DFT results

* Y3TiN4 (Pm-3m, cubic): GGA-PBE (remark: doubtful: the cell and its end members may not have kept one structure) mixing energy relative to YN and TiN in the Fm-3m structure 170.8 meV/atom